Computed values

ZnGa2Te3Se (P1) by DFT (r2SCAN) (remark: signs depend on the cell's orientation) → NLO coefficient d14 -81.7 pm/V, NLO coefficient d32 -18.3 pm/V, NLO coefficient d13 -11.6 pm/V, NLO coefficient d16 9.78 pm/V, NLO coefficient d22 -8.46 pm/V, NLO coefficient d11 -5.99 pm/V
C₆H₄PbS₂ (P2₁/c) by r2SCAN+rVV10 → electron m* (∥ b) 0.38 mₑ, effective mass of conduction electrons along a direction inclined 5° to the reciprocal lattice vector a* 0.53 mₑ, m_e* at 5° from c 6.9 mₑ
C₁₅H₁₃ClI₂N₂O₃ (P1̄) by r2SCAN+rVV10 → average volume per atom 11.6 Å³ per atom
Mg₅Se₄S (Immm), (001)-oriented surface, outermost layer a half layer of MgSe, subsurface MgSe, from the bulk band edges by DFT (r2SCAN) → surface electron affinity χ 2.87 eV